Computed values

r²SCAN gives orthorhombic Pd6Cu5Ga [#65] a number of electrons in occupied 4d states per Pd atom of 9.4, an EF-referenced center of mass of the occupied Pd 4d partial DOS of -2.90 eV, a number of electrons in occupied 3d states per Cu atom of 9.8, an EF-referenced center of mass of the occupied Cu 3d partial DOS of -2.14 eV, a number of electrons in occupied 4s states per Ga atom of 1.2 and an EF-referenced center of mass of the occupied Ga 4s partial DOS of -7.16 eV. r²SCAN predicts that tetragonal La2Pt6AlB [#107] has a number of electrons in occupied 3p states per Al atom of 2.2, an EF-referenced center of mass of the occupied Al 3p partial DOS of -3.74 eV, a number of electrons in occupied 2p states per B atom of 2.4 and an EF-referenced center of mass of the occupied B 2p partial DOS of -4.45 eV. r²SCAN predicts that InSn4Bi [C2/m] has a number of electrons in occupied 5s states per In atom of 1.4, an EF-referenced center of mass of the occupied In 5s partial DOS of -4.66 eV, a number of electrons in occupied 5p states per In atom of 1.7, an EF-referenced center of mass of the occupied In 5p partial DOS of -3.78 eV, a number of electrons in occupied 5s states per Sn atom of 1.6 and an EF-referenced center of mass of the occupied Sn 5s partial DOS of -6.73 eV. r²SCAN gives tetragonal La2MgRh3P4 [#115] a number of electrons in occupied 5d states per La atom of 2.3, an EF-referenced center of mass of the occupied La 5d partial DOS of -3.07 eV, a number of electrons in occupied 4f states per La atom of 0.2, an EF-referenced center of mass of the occupied La 4f partial DOS of -1.97 eV, a number of electrons in occupied 4d states per Rh atom of 8.3 and an EF-referenced center of mass of the occupied Rh 4d partial DOS of -3.02 eV. r2SCAN+rVV10 predicts that LaCo [R-3m] has a number of electrons in occupied 5d states per La atom of 2.3, an EF-referenced center of mass of the occupied La 5d partial DOS of -1.65 eV, a number of electrons in occupied 4f states per La atom of 0.1, an EF-referenced center of mass of the occupied La 4f partial DOS of -1.47 eV, a number of electrons in occupied 3d states per Co atom of 7.7 and an EF-referenced center of mass of the occupied Co 3d partial DOS of -2.51 eV. r2SCAN+rVV10 predicts that monoclinic RbNaMgBr4 [#11] has a number of electrons in occupied 4p states per Rb atom of 6.0, an occupied Rb 4p band center relative to the valence band maximum of -9.16 eV, a number of electrons in occupied 4p states per Br atom of 5.7 and an occupied Br 4p band center relative to the valence band maximum of -1.11 eV. r2SCAN+U gives Bi11Co2O20 [P1] a number of electrons in occupied 6s states per Bi atom of 1.7, an occupied Bi 6s band center relative to the valence band maximum of -8.29 eV, a number of electrons in occupied 6p states per Bi atom of 1.4, an occupied Bi 6p band center relative to the valence band maximum of -3.49 eV, a number of electrons in occupied 3d states per Co atom of 6.8 and an occupied Co 3d band center relative to the valence band maximum of -4.84 eV. r2SCAN+U gives rhombohedral FeNb3(PO4)6 [#146] a number of electrons in occupied 2p states per O atom of 5.0 and an occupied O 2p band center relative to the valence band maximum of -2.93 eV. r2SCAN+U predicts that monoclinic GaVO3 [#11] has a number of electrons in occupied 4s states per Ga atom of 0.5, an occupied Ga 4s band center relative to the valence band maximum of -6.89 eV, a number of electrons in occupied 4p states per Ga atom of 0.7, an occupied Ga 4p band center relative to the valence band maximum of -4.90 eV, a number of electrons in occupied 3d states per V atom of 3.1 and an occupied V 3d band center relative to the valence band maximum of -2.22 eV. r2SCAN+rVV10 gives YAgTeS [P21] a number of electrons in occupied 4d states per Ag atom of 9.8, an occupied Ag 4d band center relative to the valence band maximum of -4.34 eV, a number of electrons in occupied 4d states per Y atom of 1.8, a number of electrons in occupied 5s states per Te atom of 1.7, an occupied Te 5s band center relative to the valence band maximum of -11.22 eV and a number of electrons in occupied 5p states per Te atom of 4.7. r2SCAN+rVV10 predicts that cubic rubidium germanium iodide [#221] has a number of electrons in occupied 4p states per Rb atom of 6.0, an occupied Rb 4p band center relative to the valence band maximum of -11.77 eV, a number of electrons in occupied 4s states per Ge atom of 1.9, an occupied Ge 4s band center relative to the valence band maximum of -7.75 eV, a number of electrons in occupied 4p states per Ge atom of 2.0 and a number of electrons in occupied 5p states per I atom of 5.3. r²SCAN gives monoclinic Sr2AgGe [#11] a number of electrons in occupied 4d states per Ag atom of 9.9, an EF-referenced center of mass of the occupied Ag 4d partial DOS of -4.95 eV, a number of electrons in occupied 4s states per Ge atom of 1.7, an EF-referenced center of mass of the occupied Ge 4s partial DOS of -7.96 eV, a number of electrons in occupied 4p states per Ge atom of 4.1 and an EF-referenced center of mass of the occupied Ge 4p partial DOS of -1.45 eV.